Simulation summary

Q: What does r²SCAN give for Ce2CuSbS5 in Ima2?
A: The Sb quadrupolar coupling magnitude is 303 MHz and the highest-frequency Sb NQR line is 90.2 MHz.

Q: What does r2SCAN+rVV10 give for ordered CrSBr0.5Cl0.5 in Pmm2?
A: The μ_0M_s is 0.55 T.

Task: estimate the r²SCAN result for Sr2Cu(OH)6 in P21/c.
Answer: gravimetric heat capacity at constant volume (298 K) 0.661 J g⁻¹ K⁻¹

Q: What does r²SCAN give for ordered PbZr0.6Ti0.4O3 in Cmm2?
A: The Ti–O nearest-neighbor distance is 1.75 angstrom, the Zr–O nearest-neighbor distance is 1.97 angstrom and the Pb–O nearest-neighbor distance is 2.47 angstrom.

Q: What does r2SCAN with HSE06 band edges give for F_O in calcite-type ZnCO3?
A: The 0–0 transition energy for hole capture starting from charge state 0 is 3.93 eV, the reorganization energy for hole capture by the q = 0 defect is 2.62 eV, the average phonon energy ⟨ħω⟩ for hole trapping at a defect of charge 0 is 71 meV, the Huang–Rhys factor (lower bound) for hole capture in the 0 charge state is 37.0 and the vertical emission energy for radiative hole capture by the 0 state is 1.32 eV.

Task: estimate the r2SCAN shifted to the HSE06 gap result for the cesium sodium ruthenium fluoride Cs2NaRuF6 in Fm-3m.
Answer: direct contribution to the absorption coefficient at 589 nm 0.00 per μm and η_max of an ideal 0.5 μm thick solar cell (direct transitions only) 0.1 %

Q: What does r²SCAN give for TiCuSi in P-62m?
A: The modulus of rigidity (G) is 99.6 GPa, the modulus of elasticity is 245 GPa, the ν is 0.23, the density is 5.65 g cm⁻³, the inverse volume compressibility is 151 GPa and the universal elastic anisotropy index is 0.28.

Q: What does r2SCANh give for MoN2 in P-6m2?
A: The calculated direct band gap is 1.77 eV, the density is 7.34 g cm⁻³ and the energy relative to competing phases is 42 meV/atom.

Task: estimate the r2SCAN+rVV10 result for a monoclinic Ba2ZnO3(001)/cubic VFeSb(100) stack.
Answer: work of separation 1.60 J m⁻², shortest film–substrate distance 1.78 angstrom and interface dipole (ID) -1.88 eV

Task: estimate the r²SCAN result for TaPtAl intermetallic in F-43m.
Answer: formation energy per atom -0.79 eV/atom

Task: estimate the r2SCAN+rVV10 with HSE06 band edges result for monolayer yttrium oxyiodide stacked on monolayer In2Se3-tet (remark: this method failed a lab check: barrier for holes).
Answer: barrier height for holes going from the bottom layer to the top layer 1.36 eV

Q: What does r²SCAN give for the (100) surface of VP2 in C2/m (ending in P over P and V)?
A: The outward shift δz of outer P atoms with respect to mid-slab is -0.12 angstrom.

Task: estimate the r2SCAN+rVV10 with HSE06 band edges result for P-3m1 BaMg2Bi2(10-11) on Fddd RuGa2(111).
Answer: barrier height for electrons going from the substrate to the film -0.35 eV

Q: What does r2SCAN+SOC give for holes in barium lanthanum indium sulfide BaLa2In2S7 in Pbam?
A: The Seebeck coefficient α for a doping density of 1e+18/cm³ at 300 K is 479 uV/K, the Seebeck coefficient α for a doping density of 1e+19/cm³ at 300 K is 285 uV/K, the Seebeck coefficient α for a doping density of 1e+20/cm³ at 300 K is 125 uV/K and the Seebeck coefficient α for a doping density of 1e+21/cm³ at 300 K is 94 uV/K.

Task: estimate the r2SCAN with HSE06 band edges result for O vacancy in Ag2CdO4 in I41/a (in equilibrium with the phases into which the crystal would decompose).
Answer: ΔEf(q = +2) with the Fermi energy at the VBM -0.49 eV, ΔEf(q = +1) with the Fermi energy at the VBM 0.15 eV, ΔEf(q = 0) with the Fermi energy at the VBM 1.26 eV, ΔEf(q = -1) with the Fermi energy at the VBM 3.26 eV and ΔEf(q = -2) with the Fermi energy at the VBM 6.05 eV

Q: What does HSE give for the S_O-Zr_Si complex in alpha-quartz SiO2 in P3221 (remark: the host may rearrange around S_O–Zr_Si(+2))?
A: The M_tot (q = +2) is 0 μB.

Task: estimate the HSE12s result for AgCuHgSnTe4 in I-4 (at p = 6 GPa).
Answer: calculated VBM–CBM gap 0.53 eV

Task: estimate the r²SCAN result for the barium palladium indium germanide Ba2Pd6InGe in C2/m.
Answer: In quadrupolar coupling magnitude 468 MHz, highest-frequency In NQR line 77.9 MHz, Vzz(Ge) -11.5 ×10²¹ V/m², η of the EFG at Ge 0.07, Ge quadrupolar coupling magnitude 54.6 MHz and highest-frequency Ge NQR line 9.10 MHz

Task: estimate the r²SCAN result for the barium gallium titanium nitride Ba3GaTiN4 in C2.
Answer: density 5.35 g cm⁻³, energy relative to competing phases 33 meV/atom and atomisation energy per atom 4.69 eV/atom

Q: What does r²SCAN give for the potassium copper arsenide K3Cu3As2 in R-3m?
A: The As 4p orbital occupancy per atom is 4.5 and the arsenic 4p band centre (filled states only, valence band top at zero) is -1.94 eV.

Q: What does HSE06+D3(BJ) give for ordered CrS1.5Se0.5 in P3m1?
A: The calculated smallest direct gap is 0.840 eV.

Q: What does r2SCAN+SOC give for the lanthanum manganese carbide LaMn12C6 in R-3m?
A: The spin contribution to the magnetization is 0.28 T.

Q: What does r²SCAN give for Va_P^0 (site 3 of 4) in iron cobalt phosphide Fe3CoP4 in Pm (supercell of 32 atoms)?
A: The density of states within about 0.4 eV of the Fermi energy is 0.423 states/eV per atom, the electron spin polarization in an energy window around EF is -36.66 %, the net spin magnetic moment per cell is 8.087 μB and the largest local spin magnetic moment μ_spin is 1.892 μB.

Q: What does HSE03 give for a Ga3Al2N2As3(11-20) slab in R3m (film 3.7 angstroms in thickness)?
A: The VBM depth below vacuum is 5.89 eV.